Calculated properties

Compound & Symmetry & Case & experimental value & Theory & Remark & CBM effective mass [m_0] \\
\hline
Cs3RbRh2O6 & C2/m & - & - & r²SCAN+rVV10 & - & 33.00 \\
CeOBr2 & P21/m & - & - & r²SCAN+rVV10 & - & 29.00 \\
Tl3LaPu2S6 & C2/m & - & - & r²SCAN+rVV10 & - & 29.00 \\
C-type lutetium disilicate & - & at 3 GPa & - & mBJ & - & 0.53 \\
Nb2O5 & P-1 & at 4 GPa & Nb2O5 (phase not stated) at ambient pressure: electron mass 3 m_e (density-of-states) & r²SCAN+rVV10 & - & 1.05 \\
CdTl2SiSe4 & I-42m & - & - & GLLB-SC & - & 0.44 \\
RbBa4Sb3O & I4/mcm & - & - & r²SCAN+rVV10 & - & 0.95 \\
HgZn2PuO6 & P1 & - & - & r2SCAN & - & 7.40 \\
C3H10CdCl3N & Pnma & - & - & r²SCAN+rVV10 & - & 0.86 \\
YInSSe & R3m & - & - & r2SCAN & doubtful & 0.90 \\
Cs2CuMnCl6 & P4/nmm & - & - & r²SCAN+U+rVV10 & - & 0.91 \\
AcTeBr & Pnma & - & - & r²SCAN+rVV10 & - & 0.45 \\
Cd4TeSeS2 & I-42m & - & - & r²SCAN+rVV10 & - & 0.13 \\
barium lithium orthosilicate & I-42m & +2% biaxial strain in the (100) plane & - & TASK & - & 0.79 \\
C12H8AgN5O3 & C2 & - & - & r²SCAN+D3(BJ) & doubtful & 2.52 \\
Mg2CdZnSeS3 & Pm & - & - & r2SCAN & - & 0.22 \\
RbCeScSe5 & Cmcm & - & - & r²SCAN+rVV10 & - & 24.00 \\
KTlZrTe3 & P21/m & - & - & r²SCAN+rVV10 & - & 0.81 \\
ScIn2CrO6 & R3 & - & - & r²SCAN+U & - & 0.41 \\
AcInF6 & Fm-3m & - & - & r2SCAN & - & 0.62 \\
Sc3In5O12 & Ia-3d & - & - & r²SCAN, without spin-orbit coupling, over all directions & - & 0.33 \\
Ca2Ge & Fm-3m & - & - & r2SCAN & - & 0.49 \\
K2ZrTeS2 & Cmcm & - & - & r²SCAN+rVV10 & - & 0.74 \\
Ag2CdSiS3Te & Cm & +1.6% biaxial strain in the (001) plane & - & HSE06 & - & 0.19 \\
Zr2Mo3WO16 & P1 & - & - & PBEsol & - & 1.84 \\
La5V2O12 & C2 & - & - & r²SCAN+U & - & 15.00 \\
MgHgS2 & Pmc21 & - & - & AM05 & - & 0.17 \\
NiSc6Br10 & P-1 & - & - & r²SCAN+rVV10 & - & 1.10 \\
Tl4MnSnF12 & R-3m & +1% biaxial strain in the (0001) plane, other dimensions held & - & r2SCAN & doubtful & 4.70 \\
Ba2InUO6 & I4/m & - & - & r²SCAN+U & - & 2.20 \\
Mg5GeBr12 & C2/m & - & - & r²SCAN+rVV10 & - & 0.78 \\
Cu2U3O8(CO3)2(OH)2·4H2O & P-1 & - & - & r²SCAN+rVV10 & - & 27.00 \\